{"formula": "magnesium manganese oxide (MgMn4O8)", "sg": "F-43m", "xc": "LDA", "remark": "another spin order may be lower", "magnetic moment [μB/formula unit]": 10.26}
{"formula": "Sc5Zr11HgB30Bi", "sg": "P3m1", "xc": "r2SCAN", "net moment [μB/formula unit]": 0.00}
{"formula": "Lu-V-Sn compound LuV4Sn2", "sg": "Pnnm", "xc": "PBE", "remark": "another spin order may be lower", "net magnetic moment [μB per formula unit]": 2.07}
{"formula": "Y-Sc-Cu compound Y2Sc3Cu2", "sg": "C2/m", "xc": "r2SCAN", "magnetic moment per formula unit [μB]": 0.00}
{"formula": "tungsten iron phosphide (W2Fe3P)", "sg": "P63/mmc", "xc": "r2SCAN", "remark": "other calculations of this phase find no net moment", "magnetic moment [μB/formula unit]": 7.45}
{"formula": "vanadium molybdenum oxide (V2MoO8)", "sg": "C2/m", "xc": "r2SCAN", "net magnetic moment [μB per formula unit]": 0.00}
{"formula": "calcium nickel oxide (Ca4NiO5)", "sg": "P-3m1", "xc": "r2SCAN+U", "remark": "the magnetic order is undecided", "magnetic moment [μB per formula unit]": 2.0}
{"formula": "tetragonal YC2", "sg": "I4/mmm", "xc": "r2SCAN", "net magnetisation per formula unit [Bohr magnetons]": 0.00}
{"formula": "Fe5Ni", "sg": "P4/mmm", "xc": "optB88-vdW", "remark": "not the ground state", "total magnetization [μB per formula unit]": 12.67}
{"formula": "Mn-Fe-Ni compound MnFe2Ni", "sg": "P3m1", "xc": "PBEsol", "remark": "doubtful; another spin order may be lower", "total spin moment [μB/formula unit]": 2.04}
{"formula": "Ho-Ga compound HoGa2", "sg": "Fd-3m", "xc": "BEEF-vdW", "remark": "doubtful: the cell isn't fully relaxed; another spin order may be lower", "magnetic moment per formula unit [μB]": 3.46}
{"formula": "RbTaS3", "sg": "P63mc", "xc": "r2SCAN+rVV10", "net moment [μB/formula unit]": 0.00}
{"formula": "Ir-Rh-Co compound Ir5RhCo10", "sg": "C222", "xc": "optPBE-vdW", "remark": "doubtful; another spin order may be lower", "net moment per formula unit [μB]": 12.33}
{"formula": "Lu7MgAl7SiO24", "sg": "P1", "xc": "r2SCAN", "net moment [μB/formula unit]": 0.00}
{"formula": "titanium iron cobalt germanide (TiFeCoGe)", "sg": "F-43m", "xc": "r2SCAN", "magnetic moment [μB per formula unit]": 0.00}
{"formula": "YZr2N3", "sg": "P-3m1", "xc": "PBEsol", "total magnetic moment [μB per formula unit]": 0.00}
{"formula": "Gd3Ga5O12", "sg": "Ia-3d", "xc": "r2SCAN0", "remark": "in its own antiferromagnetic order", "total spin moment [μB/formula unit]": 0.00}
{"formula": "Li3PS4", "sg": "I-42m", "xc": "r2SCAN+rVV10", "total magnetic moment [μB per formula unit]": 0.00}
{"formula": "La2Pt2CdH5", "sg": "P4/mbm", "xc": "r2SCAN+D4", "total spin moment per formula unit [μB]": 0.00}
{"formula": "Al3MoO6", "sg": "R-3", "xc": "r2SCAN", "net moment [μB/formula unit]": 0.00}
{"formula": "scandium tantalum nitride (Sc3TaN4)", "sg": "P63/mmc", "xc": "r2SCAN", "magnetic moment [μB/formula unit]": 0.00}
{"formula": "Hf4GeSi7", "sg": "P-1", "xc": "r2SCAN", "total magnetic moment per formula unit [μB]": 0.00}
{"formula": "Al4B6O15", "sg": "R3", "xc": "HSE06", "magnetic moment [μB per formula unit]": 0.00}
{"formula": "HfNbTiGeO8", "sg": "P222", "xc": "PBEsol", "remark": "another spin order may be lower", "net moment per formula unit [μB]": 1.00}
{"formula": "zinc titanium oxide (Zn2Ti3O8)", "sg": "P63mc", "xc": "HSE06", "total spin moment [μB/formula unit]": 0.00}
{"formula": "zirconium germanide (Zr2Ge3)", "sg": "C2/c", "xc": "r2SCAN", "total magnetic moment [μB per formula unit]": 0.00}
{"formula": "CaIr2Si2", "sg": "I4/mmm", "xc": "PBE", "net moment [μB/formula unit]": 0.00}
{"formula": "L21 Zr2TiAl", "xc": "r2SCAN+SOC", "net moment per formula unit [μB]": 2.44}
{"formula": "Na2TiCrTe4", "sg": "P2/m", "xc": "PBEsol", "remark": "another spin order may be lower", "total magnetic moment [μB/formula unit]": 4.00}
{"formula": "Pt2MnGa", "sg": "Fm-3m", "xc": "r2SCAN", "remark": "another spin order may be lower", "net moment per formula unit [μB]": 4.36}
{"formula": "Li8Cu8B9C30N9I16", "sg": "P2", "xc": "r2SCAN+rVV10", "net moment [μB/formula unit]": 0.00}
{"formula": "LaBO3", "sg": "Pnma", "xc": "r2SCAN", "magnetic moment [μB per formula unit]": 0.00}